Computed values

TaVCSi [R3m] was studied in MACE-MPA-0 (machine-learned potential), where its unit-cell volume (hexagonal axes) equals 156.1 Å³, its number of formula units Z equals 3 and its volume per atom equals 13.01 Å³.

CdZnAsBr [R3m] was studied in PET-MAD-S 1.6+D3(BJ) (machine-learned potential), where its conventional cell volume (hexagonal axes) equals 336.4 Å³ and its number of formula units Z equals 3.

wurtzite ZnS was studied in PW91, where its conventional cell volume equals 80.21 Å³, its number of atoms in the cell equals 4 and its volume per atom equals 20.05 Å³.

Within PBEsol, In5P2AsSb2 [R3m] is found to have a volume of the unit cell (hexagonal axes) of 885.1 Å³ and a number of formula units Z of 3.

Within EAM (force field), MoAg7 [I4/mmm] (remark: not the ground state) is found to have a unit cell volume of 274.3 Å³, a number of atoms in the cell of 16 and a volume per atom of 17.14 Å³.

Within SevenNet-0 (machine-learned potential), MgAgAs-type LuNiSb is found to have a volume of the unit cell of 246.4 Å³ and a number of atoms in the cell of 12.

CsHgGaF6 [P312] was studied in r2SCAN, where its conventional cell volume equals 178.9 Å³ and its number of formula units Z equals 1.

KAs8O12(AsF6) [Pmmm] was studied in HSE06, where its cell volume V (Z = 1) equals 569.8 Å³.

Within PET-OMat-S (machine-learned potential), HfIr2 [Fd-3m] is found to have a unit cell volume (Z = 8) of 404.9 Å³.

NbNi3 [P6_3/mmc] was studied in SevenNet-0 (machine-learned potential), where its unit cell volume equals 98.50 Å³, its number of atoms in the cell equals 8 and its volume per atom equals 12.31 Å³.

Zr2MoRh [Fm-3m] was studied in PET-MAD-S 1.6 (machine-learned potential), where its unit cell volume (16 atoms) equals 289.2 Å³.

Mg14ZnAl [Amm2] was studied in r2SCAN, where its unit cell volume equals 686.7 Å³ and its number of atoms in the cell equals 32.